Computed values

CsZn4BiAs2 [P4/mmm], -1% uniaxial strain along [001] by DFT-PBEsol => theoretical band-gap energy 0.00 eV
Fe3Sb(PO4)6 [R3] by DFT-HSE06 => theoretical band-gap energy 0.00 eV